First-principles data

Al4S3SeTe2 (space group Cm) / DFT-r2SCAN / bulk modulus B_0: 30 GPa
FeN2F2 (space group C2/m) / r²SCAN+rVV10 / V/N: 14 Å3/atom
Ba4N2HCl (space group R-3m) / r²SCAN+rVV10 / modulus of rigidity: 21.1 GPa / modulus of elasticity in tension: 53.9 GPa / Poisson's ratio: 0.28 / ρ_calc: 5.02 g/cm3 / B: 40.8 GPa / Ranganathan–Ostoja-Starzewski anisotropy index: 0.62
Ag2AsS3 (space group Imm2), biaxially strained by -4.5% in the (100) plane / DFT (LDA) / computed E_g: 0.0 eV
ZrCoBi (space group F-43m), O on Bi's site, in the growth that favours it most / r²SCAN with HSE06 band edges / E_f(q = -1, E_F = E_VBM): 6.74 eV / E_f(q = -2, E_F = E_VBM): 7.03 eV / E_f(q = -3, E_F = E_VBM): 8.55 eV
intermetallic MnGa (space group I41/amd) / DFT-r2SCAN / product of resistivity and electron mean free path along the least favourable axis: 25.6 ×10⁻¹⁶ Ω m² / charge-current spin polarization P_j: 63 %
amorphous iron-zirconium-cobalt (67 at.% Fe, 20 at.% Zr and 13 at.% Co) / DFT-r2SCAN (remark: a learned potential made the glass) / harmonic specific heat at 100 K: 0.231 kJ/(kg K) / harmonic specific heat at 150 K: 0.303 kJ/(kg K) / harmonic specific heat at 200 K: 0.337 kJ/(kg K) / harmonic specific heat at 250 K: 0.356 kJ/(kg K) / harmonic specific heat at room temperature: 0.366 kJ/(kg K) / harmonic specific heat at 400 K: 0.378 kJ/(kg K)
calcium ferrite-type CaAl2O4 (space group Pnma) / DFT-r2SCAN / EFG V_zz (Ca): -2.52 ×10²¹ V/m² / EFG asymmetry parameter η at the Ca site: 0.90 / Ca quadrupolar coupling magnitude: 2.48 MHz / highest nuclear quadrupole resonance frequency of calcium: 0.486 MHz
amorphous Hf-Nb-Ti-La-O (cation ratio Hf:Nb:Ti:La = 30:27:23:20) / r²SCAN+rVV10 (remark: a learned potential made the glass) / Cahill-Pohl lower limit to the thermal conductivity at room temperature: 0.84 W/m·K / Cahill-Pohl minimum thermal conductivity at high temperature: 0.93 W/m·K / compressional wave velocity: 4.72 km/s / transverse speed of sound: 2.33 km/s
amorphous Si35.2Ca6.7O20.3N37.8 / r²SCAN+rVV10 (remark: a learned potential made the glass) / volumetric mass density: 2.891 g/cm3 / modulus of elasticity in tension: 164.194 GPa / avg. CN of cations: 4.332 / bond length (mean): 1.878 Å / energy of formation: -1.760 eV/atom
B2Ba2NiO6 (space group C2/m), 600 K / r²SCAN+U / median free path ℓ of the phonons that carry heat: 3.7 nm / thermal-conductivity-weighted median phonon group velocity: 2.4 km/s / median τ of heat-carrying phonons: 1.5 ps
RbFe(HPO3)2 (space group P63mc) / DFT-HSE06 / computed smallest direct gap: 3.74 eV